DFT results

DFT-r2SCAN predicts that V₂Mo [I4/mmm, no. 139] has a conventional cell volume of 83.64 Å³, a number of atoms in the cell of 6 and a volume per atom of 13.94 Å³. DFT-PBEsol predicts that Co₃NiSi₄ [R3, no. 146] has a conventional cell volume (hexagonal axes, 24 atoms) of 255.9 Å³.